Simulation summary

At the HSEsol level, Mg₈HgBe₇Te₁₆ [I-4] shows a volumetric mass density of 4.69 g/cm3 and an energy relative to the most stable decomposition products of 40 meV atom⁻¹.
At the DFT (r2SCAN) level, Ti₄Ru₅In [P4/mmm] shows a resistivity × MFP, worst axis of 37.0 ×10⁻¹⁶ Ω m².
According to DFT (r2SCAN), Pd₅Ag₃Au₄ [P-4m2] has a magnetic moment of 0.00 Bohr magnetons per atom.
According to r2SCAN + SOC, BaCaMgAsP [Cmc2₁] (remark: The undoped crystal's own electrons and holes change the coefficient by 10 μV/K or more up to 10¹⁸ per cm³ at 900 K, and the second set's often at heavier doping and lower temperature too. Those values hang on the gap, and on giving electrons and holes the same relaxation time. r2SCAN usually makes a gap too narrow. HSE06 gives these bands a gap of 1.29 eV) has a ratio of electrical conductivity to relaxation time at 600 K without doping of 0.00017 ×10¹⁸ per Ω m s and a ratio of electrical conductivity to relaxation time at 900 K without doping of 0.0091 ×10¹⁸ per Ω m s.
According to DFT (r2SCAN), Ca₄TbO(BO₃)₃ [Cm] has a C11 of 179 GPa, a C12 of 70.1 GPa, a C13 of 85.6 GPa, a C22 of 183 GPa, a C23 of 71.8 GPa and a C33 of 169 GPa.
According to DFT-PBEsol, HfPdCuGa(110) [F-43m] (film thickness 6.6 Å) has a DOS near EF (about ±0.2 eV) of 0.604 states/eV per atom.
At the DFT (r2SCAN) level, α-Gd₂S₃ shows a max. phonon frequency of 337 cm^-1, a ⟨ωph⟩ of 181 cm^-1, a Debye temp. (from avg. phonon frequency) of 347 K, a width of the largest phonon bandgap of 0 cm^-1, a zero-point vibrational energy of 33.6 meV atom⁻¹ and a constant-volume specific heat capacity at 298 K of 0.282 J/(g K).
According to r2SCAN+rVV10, C₇H₃NO₅W [P2₁/c] has an energy above the convex hull of 441 meV atom⁻¹, a cohesive energy per atom of 5.68 eV per atom, a volumetric mass density of 2.62 g/cm3 and a ΔHf (incl. SOC) of -0.470 eV per atom.
According to DFT (r2SCAN), Hf₁₅SiO₃₂ [P1] has a bulk elastic modulus of 196 GPa.
At the DFT (r2SCAN) level, AgAsS₂ [Cc] shows a mean Ag Bader volume of 20.6 Å³, a mean As Bader volume of 18.3 Å³ and a mean S Bader volume of 23.3 Å³.
At the MACE-MPA-0 (machine-learned potential) level, MgY₂Au(110) [P4/mmm] (film thickness 10.4 Å) shows a surface energy of 0.84 J/m2.
According to DFT (r2SCAN), Gd3Ni6Si2 [Im-3m] (remark: metallic, and in good metals electrons carry most of the heat) has a K/μ of 1.80, a vl of 4.96 km/s, a transverse sound velocity of 2.80 km/s, a mean sound speed of 3.12 km/s, a ΘD of 374 K and a minimum lattice contribution to the thermal conductivity of 0.95 W/m-K.
According to ensemble Monte Carlo (on r2SCAN's valleys corrected by HSE06), Cu₂MgSiTe₄ [I-42m] has an electron drift velocity reduction from E_peak to 2E_peak of 16 %, a peak electron drift velocity of 0.63 10⁷ cm/s, an E-field to attain 90% of max. electron velocity of 22 kV/cm, an electron mobility parallel to the electric field (Monte Carlo) of 420 cm2/V·s, a mean electron energy ⟨E⟩ (F = 20 kV/cm) of 0.067 eV and a mean electron velocity over the first 50 nm of travel (E = 20 kV/cm) of 0.50 10⁷ cm/s.
According to r2SCAN+rVV10, Ti₃TeSe₆ [P-3m1] has a main component Vzz of the EFG tensor at Te of -76.6 ×10²¹ V/m² and a (Vxx − Vyy)/Vzz at the Te site of 0.00.
At the r2SCAN+rVV10 level, Sn₀.₆₇Zn₀.₂₆W₀.₀₇Ox glass (remark: a learned potential made the glass) shows a k_min(300 K) in the Cahill-Pohl model of 0.92 W/m-K, a high-temperature minimum thermal conductivity (Cahill model) of 1.0 W/m-K, a compressional wave velocity of 5.05 km/s and a transverse acoustic velocity of 2.57 km/s.
At the r2SCAN+U level, a neutral Ni-site vacancy in NiCr₂O₄ [Ima2] (nickel-rich environment) shows an E_form of 3.34 eV.
At the DFT (r2SCAN) level, B₅N₂P₂As [I-4m2] shows a calculated bandgap energy of 0.48 eV.
At the r2SCAN+U level, mullite-type Bi₂Fe₂Al₂O₉ shows a modulus of the Fe atomic spin moment with SO coupling of 3.97 Bohr magnetons.
According to r2SCAN with HSE06 band edges, an In-site vacancy in In₂TeO₆ [P321] (Wyck. 3f, x/a = 0.71, y/b = 0, z/c = 0.5) has an unpaired electron number in the q = -2 state of 1 and an unpaired electron number in the q = -3 state of 0.00.
According to vdW-DF-cx, Na2Ag2Cl3Br [P4/mmm] has a conduction-band effective mass of 0.29 m₀.
At the r2SCAN+rVV10 level, LaPtBi₂ [P4/nmm] shows a hyperbolic bandwidth of 0.00 eV and an avg. Im ε_inter for λ from 800 to 2500 nm of 38.
At the DFT-PBEsol level, Cs₂Mg₂Si₂O₇ [P-31m] shows a bulk elastic modulus of 109 GPa.
At the DFT (r2SCAN) level, Ca₂ScPt₄Si₃ [P-4m2] shows a hyperbolic bandwidth of 0.00 eV and an avg. Im ε_inter for λ from 800 to 2500 nm of 38.
At the r2SCAN+rVV10 with HSE06 band edges level, antisite Cd on the Rb sublattice in Ruddlesden-Popper Rb₂CdCl₄ shows a (+/-) level relative to the valence band maximum of 3.45 eV and a (+/-) level's depth below the conduction band minimum of 1.13 eV.